DFT results

At the r2SCAN+rVV10 level, rhombohedral InS (indium monosulfide) in R3m shows a rms displacement at 298 K (In, c) of 0.217 Å, a rms displacement at 298 K (In, perpendicular to c) of 0.143 Å, a rms displacement at 298 K (S, c) of 0.125 Å and a rms displacement at 298 K (S, perpendicular to c) of 0.105 Å. According to DFT (r2SCAN), monoclinic PdP2O7 in P21/c has a rms displacement at 298 K (O, a) of 0.092 Å, a rms displacement at 298 K (O, b) of 0.087 Å and a rms displacement at 298 K (O, c) of 0.093 Å.